[r2SCAN meta-GGA] CrFeNi2 (P42/mmc): conventional cell volume = 182.9 Å³, number of formula units Z = 4, volume per atom = 11.43 Å³